Simulation summary

compound & symmetry & method & remark & result \\
\hline
trigonal Co₃VY & P3̄m1 & r2SCAN meta-GGA & - & D_calc 6.73 g/cm³; formation energy with respect to competing phases 103 meV atom⁻¹; E_coh 4.64 eV atom⁻¹; density of states at the Fermi level 0.52 per eV per atom \\
monoclinic NpSr₂Rb₃O₆ & C2/m & r2SCAN meta-GGA & - & computed direct band gap 1.20 eV; computed Eg (with SOC) 0.98 eV \\
orthorhombic Sn₆PdCa₂ & Amm2 & r2SCAN meta-GGA & - & L* (CIELAB colour) 82; colour parameter a* 0.00; CIELAB b* (+ yellow, − blue) 4; chroma C* 4 \\
Ti/BeTe (110) metal-semiconductor junction & - & r2SCAN with HSE06 band edges & this method failed a lab check: a barrier's change between two contacts on one III–V crystal; this method failed a lab check: a barrier's change between two nitrides or other such compounds on Si or Ge & electron Schottky barrier 1.36 eV; hole Schottky barrier 1.05 eV \\